Computed values

Ra₂NbMoO₆ [Fm3̄m]; r2SCAN+U; average Bader volume of Ra 23.7 Å^3; average Bader volume of Nb 9.0 Å^3; average Bader volume of Mo 12.1 Å^3; average Bader volume of O 12.6 Å^3
CuGeO₃ (copper metagermanate) [C2/m]; r2SCAN+rVV10; exfoliation energy normalised by in-plane area 28.2 meV/Å^2; E_exf 47 meV atom⁻¹; single-layer ionization energy (IE) 7.17 eV; 1L electron affinity 5.58 eV
Nb₄Ir₅Ga [Pmmm]; DFT-r2SCAN; absorption cross section per unit volume of a small sphere in water from 400 to 700 nm 9.0 μm²/μm³; absorption cross section per unit volume of a small sphere in water from 700 to 1350 nm 5.7 μm²/μm³
La6CoPb2 [Fm-3m]; DFT-r2SCAN; r2SCAN work of adhesion to Mg(0001) 1.11 J/m^2; r²SCAN-calculated excess energy per unit area of the interface with Mg(0001) 0.14 J/m^2; wetting ratio Wad/2γ with Mg(0001) (r²SCAN) 0.908
C₁₆H₁₂N₂O₈Zn [Fdd2]; r2SCAN+rVV10; hull distance 218 meV atom⁻¹; cohesive energy (E_coh) 5.20 eV per atom; mass density 1.87 g cm⁻³
tetragonal AgInS₂(110)/cubic CuBr(110) interface; r2SCAN+rVV10; ideal work of adhesion 0.74 J/m^2; minimum atom–atom separation across the interface 2.18 angstrom; potential step due to the interface dipole -0.05 eV
C₂₂H₁₅Cl₂O₆P [P1]; PBEsol+D3(BJ) (remark: doubtful: it includes the strain energy of another functional's geometry); ΔHf -0.22 eV per atom
Rb₂SrCd₂S₄ [C2/m], (001) in-plane biaxial strain of +2%; DFT-PBEsol; lowest q = 0 optical phonon frequency ν_opt (minus sign if imaginary) 42.43 cm-1; mean electronic dielectric constant ε∞ 4.536; polarization-averaged long-wavelength refractive index 2.130
rhombohedral InSe(0001)/tetragonal InGaSb₂(100) [zincblende (110)]; r2SCAN+rVV10 with HSE06 band edges; VBO (InSe − InGaSb₂) -1.18 eV; CBO (InSe − InGaSb₂) -0.17 eV
FrPb₂Cl₅ [I4/mcm]; r2SCAN+rVV10; cell volume per atom 30.5 Å3/atom
AlTaO4 [Pbcn], Ta vacancy; r2SCAN with HSE06 band edges; number of unpaired electrons per defect of charge 0 1; number of unpaired electrons per defect of charge -3 2; number of unpaired electrons per defect of charge -4 1; number of unpaired electrons per defect of charge -5 0.00
LiHgNpO₅ [C2/c]; DFT-r2SCAN; electric field gradient Vzz at Li 0.103 ×10²¹ V/m²; EFG asymmetry parameter η at the Li site 0.60; absolute value of eQV_zz/h at the lithium nucleus 0.099 MHz; highest Li NQR frequency 0.052 MHz; electric field gradient Vzz at Np 117 ×10²¹ V/m²; EFG asymmetry parameter η at the Np site 0.12
Mg₂Rh₅B₂Ge [P4/mbm], Ga replacing Ge (Ga(Ge)), sublattice concentration 1/4; DFT-HSE06; N(E) within ~0.4 eV of EF 0.160 states/eV per atom
monoclinic tungsten(IV) oxide [P2₁/c]; r2SCAN+U shifted to the HSE06 gap; calculated onset energy in excess of the band gap Eg 0.27 eV; direct absorption edge (α = 10 μm⁻¹) 1.27 eV; optical absorption coefficient for vertical transitions at a wavelength of 589 nm 13 per μm; ideal solar cell efficiency η (thickness L = 0.5 μm, direct absorption) 1.2 %
Zr₂ZnC [R3̄m]; DFT-r2SCAN; plasma energy ħω_p 3.71 eV; square root of the mean-square Fermi velocity 5.27 ×10⁵ m/s; ρ0λ product 19.1 ×10⁻¹⁶ Ω m²; ħω_p,min 2.87 eV; largest principal plasma frequency 4.07 eV; resistivity–mean free path product along the best axis 16.0 ×10⁻¹⁶ Ω m²
Y₂CrPt₃Si₄ [P4̄m2]; DFT-r2SCAN; total magnetic moment per atom 0.00 Bohr magnetons per atom
FeNi₉Ge₂ [P4/mmm]; DFT-r2SCAN; electric field gradient Vzz at Fe 1.19 ×10²¹ V/m²; EFG asymmetry parameter η at the Fe site 0.00; electric field gradient Vzz at Ge 0.64 ×10²¹ V/m²; EFG asymmetry parameter η at the Ge site 0.00; absolute value of eQV_zz/h at the germanium nucleus 3.04 MHz; highest Ge NQR frequency 0.507 MHz
Tb₁₂Re₅C₁₅ [P6̄2m]; DFT-r2SCAN; lightness in the CIE L*a*b* color space 71; CIELAB a* (+ red, − green) 1; b* 0.00; chroma (C*ab) 1
HgMg₂S₂Se [P3m1]; DFT-PBEsol (remark: doubtful); static k value 11.2
PdCr₂O₆ [Pnnm], temp. 300 K; r2SCAN+U; median free path of the heat carriers 100 nm; median phonon group velocity (heat-carrying modes) 3.9 km s⁻¹; median lifetime of heat-carrying phonons 22 ps
Mg₂Cd₃TeS₄ [Cmc2₁]; DFT-r2SCAN; modulus of rigidity 18 GPa; Young's modulus E 48 GPa
Sr6In2NF [Fm-3m]; r2SCAN+rVV10; electric field gradient Vzz at Sr -6.23 ×10²¹ V/m²; EFG asymmetry parameter η at the Sr site 0.00; absolute value of eQV_zz/h at the strontium nucleus 45.9 MHz; highest Sr NQR frequency 7.65 MHz; electric field gradient Vzz at In 6.07 ×10²¹ V/m²; EFG asymmetry parameter η at the In site 0.17
Zr₂TaGe₂ [P4/mbm]; DFT-r2SCAN; free-carrier plasma energy without interband screening 3.49 eV; smallest principal Drude plasma energy ħω_p 3.26 eV; lowest bulk plasmon energy 18.56 eV; solar-weighted absorptance of an optically thick sample 48 %; luminous transmittance T_lum for a 10 nm thin film 29 %; hyperbolic spectral bandwidth Δ(ħω) 0.00 eV
C8H4O6U [C2/c]; r2SCAN+rVV10; electric field gradient Vzz at U 101 ×10²¹ V/m²; EFG asymmetry parameter η at the U site 0.31